First-principles data

- wolframite-type ScTaO4 in P2/c, Mg on Sc's site: r²SCAN with HSE06 band edges (remark: further charges may be stable) zero-phonon line for electron capture in charge state 0 4.77 eV, Franck–Condon relaxation energy on electron trapping by the 0 charge state 1.32 eV, mean phonon energy ħω for electron capture at q = 0 55 meV, S (Huang–Rhys, lower bound) for e⁻ capture at q = 0 23.8, classical barrier height E_b for radiationless electron capture at defect charge 0 2.26 eV, emission peak energy for radiative electron capture in charge state 0 3.45 eV
- Al2Ga3Sr3 in No. 62: r²SCAN Drude plasma energy ħΩ_p 2.28 eV, RMS Fermi velocity 3.49 ×10⁵ m/s, ρ_0λ product 35.3 ×10⁻¹⁶ Ω m², lowest free-carrier plasma energy 1.93 eV, largest intraband plasma frequency 2.63 eV, electrical resistivity times electron mean free path (ρ·λ) for transport along the best axis 25.8 ×10⁻¹⁶ Ω m²
- AlBaLiF6 in No. 14, mobile electrons: r²SCAN+SOC maximum power factor divided by relaxation time at 300 K 3.1 ×10¹⁰ W/(m K² s), maximum power factor divided by relaxation time at 600 K 8.6 ×10¹⁰ W/(m K² s), maximum power factor divided by relaxation time at 900 K 15 ×10¹⁰ W/(m K² s)
- ZnPb3Se3Te in No. 160, in the unit cell of Pb3CdSe3Te: GGA-PBEsol (remark: doubtful: the cell's symmetry or starting geometry may have kept it from a lower structure) lowest q = 0 optical phonon frequency ν_opt (minus sign if imaginary) -37.63 1/cm